{"compound": "MnNiSb4", "space_group": "P2/m", "method": "DFT-r2SCAN", "volume of the unit cell (Z = 1) [Å³]": 135.8, "volume per atom [Å³]": 22.64}